First-principles data

Q: What does r2SCAN give for DyPt8P2 in C2/m?
A: The absorption of a small sphere in water (400 to 700 nm) is 16 μm²/μm³ and the absorption of a small sphere in water (700 to 1350 nm) is 4.6 μm²/μm³.

Task: estimate the r2SCAN result for C2Hf3ScSe2 in P3m1.
Answer: absorption of a small sphere in water (400 to 700 nm) 18 μm²/μm³ and absorption of a small sphere in water (700 to 1350 nm) 6.1 μm²/μm³

Q: What does r2SCAN give for As3SiTi2 in P-4m2?
A: The absorption of a small sphere in water (400 to 700 nm) is 7.9 μm²/μm³ and the absorption of a small sphere in water (700 to 1350 nm) is 3.6 μm²/μm³.

Q: What does r2SCAN give for AgMg2Zn in Pmmm?
A: The absorption of a small sphere in water (400 to 700 nm) is 7.0 μm²/μm³ and the absorption of a small sphere in water (700 to 1350 nm) is 2.1 μm²/μm³.

Task: estimate the r2SCAN result for Ca2MgAgN in P4/mmm.
Answer: absorption of a small sphere in water (400 to 700 nm) 21 μm²/μm³ and absorption of a small sphere in water (700 to 1350 nm) 23 μm²/μm³

Task: estimate the r2SCAN result for Ag3Pd2Y3 in P-62m.
Answer: absorption of a small sphere in water (400 to 700 nm) 26 μm²/μm³ and absorption of a small sphere in water (700 to 1350 nm) 6.5 μm²/μm³

Q: What does r2SCAN give for LaPdPtIn in P-6m2?
A: The absorption of a small sphere in water (400 to 700 nm) is 23 μm²/μm³ and the absorption of a small sphere in water (700 to 1350 nm) is 5.5 μm²/μm³.

Q: What does r2SCAN give for Ni2P3V in Pmc2_1?
A: The absorption of a small sphere in water (400 to 700 nm) is 12 μm²/μm³ and the absorption of a small sphere in water (700 to 1350 nm) is 5.2 μm²/μm³.

Q: What does r2SCAN give for Ba2RhZn6 in P-3m1?
A: The absorption of a small sphere in water (400 to 700 nm) is 25 μm²/μm³ and the absorption of a small sphere in water (700 to 1350 nm) is 6.8 μm²/μm³.

Q: What does r²SCAN+rVV10 give for Ba3Cd2Sb4 in C2/m?
A: The absorption of a small sphere in water (400 to 700 nm) is 8.1 μm²/μm³ and the absorption of a small sphere in water (700 to 1350 nm) is 1.2 μm²/μm³.

Q: What does r2SCAN give for Mg12ZnIn3 in P4/mmm?
A: The absorption of a small sphere in water (400 to 700 nm) is 7.1 μm²/μm³ and the absorption of a small sphere in water (700 to 1350 nm) is 1.5 μm²/μm³.

Q: What does r2SCAN give for Ag2Pd6S in Fm-3m?
A: The absorption of a small sphere in water (400 to 700 nm) is 16 μm²/μm³ and the absorption of a small sphere in water (700 to 1350 nm) is 7.4 μm²/μm³.